Simulation summary

With MACE-MPA-0+D3(BJ) (machine-learned potential), we obtain for Li2TeBr6 in R-3 a unit cell volume (hexagonal axes) of 738.7 Å³, a number of atoms in the cell of 27 and a volume per atom of 27.36 Å³. With MACE-MPA-0 (machine-learned potential), we obtain for NbRuIrCu in Pmmm a cell volume of 57.60 Å³ and a number of formula units Z of 1.